* LiAuGa2Te4 (I-4, No. 82): r²SCAN+rVV10 unit cell volume (16 atoms) 469.1 Å³
* InGa2AlO6 (Pna2_1, No. 33): r2SCAN volume of the unit cell 432.4 Å³, number of formula units Z 4, volume per atom 10.81 Å³
* face-centered cubic Ru: PBE conventional cell volume (4 atoms) 55.78 Å³
* rocksalt ZrN: PBE unit cell volume (8 atoms) 96.33 Å³
* WC-type TaC: SCAN volume of the unit cell 22.72 Å³, number of formula units Z 1, volume per atom 11.36 Å³
* Cs2ScAgCl6 (Fm-3m, No. 225): PET-MAD-S 1.6 (machine-learned potential) cell volume V (Z = 4) 1150 Å³, volume per atom 28.74 Å³
* Mg2PtAg (P4/mmm, No. 123): SCAN+rVV10 unit-cell volume (4 atoms) 63.50 Å³
* ZrTi2PdSi4 (Pm, No. 6): r2SCAN unit-cell volume (Z = 1) 124.6 Å³
* Ga8As7Sb (I-42m, No. 121): PBEsol unit-cell volume 748.6 Å³, number of atoms in the cell 32
* Cu16Zn8ThGe7S32 (Cm): B3LYP volume of the unit cell (128 atoms) 2584 Å³
* C7H3F2N (P21/m): PET-OMAD-S+D3(BJ) (machine-learned potential) unit-cell volume 293.0 Å³, number of atoms in the cell 26
* Hf4Os3Zn (P4/mmm): r2SCAN unit cell volume (8 atoms) 137.7 Å³
* ZrTiN2 (R-3m, No. 166): r2SCAN unit-cell volume (hexagonal axes) 129.8 Å³, number of atoms in the cell 12
* Sc17RuTaMo2O36 (P1, No. 1): r2SCAN unit-cell volume 643.5 Å³, number of formula units Z 1
* Mg2TeS5 (C2/c, No. 15): PBEsol conventional cell volume 684.3 Å³, number of formula units Z 4
* LaAu2Si2 (I4/mmm): optPBE-vdW volume of the conventional unit cell 201.4 Å³, number of formula units Z 2
* Pd37Se6 (Amm2, No. 38): r²SCAN+rVV10 unit cell volume (86 atoms) 1416 Å³, volume per atom 16.46 Å³
* CsS (Immm, No. 71): r2SCAN unit-cell volume (8 atoms) 344.6 Å³, volume per atom 43.07 Å³
* SrCu2O2 (I4_1/amd, No. 141): rev-vdW-DF2 unit-cell volume 294.0 Å³, number of atoms in the cell 20
* laitakarite (Bi4Se3): PBE+D3(BJ) unit cell volume (hexagonal axes) 625.8 Å³, number of formula units Z 3, volume per atom 29.80 Å³
* LiGaS2 (Pna2_1, No. 33): BEEF-vdW unit cell volume (Z = 4) 330.1 Å³
* PdAl2Br4Cl2 (I4/mmm, No. 139): PBEsol volume of the unit cell 439.8 Å³, number of atoms in the cell 18
* NbS2IBr (P-1, No. 2): MACE-MPA-0+D3(BJ) (machine-learned potential) volume of the unit cell 255.0 Å³, number of formula units Z 2
* C9H3Cl2NO2S (C2/c, No. 15): rVV10 unit cell volume (144 atoms) 1836 Å³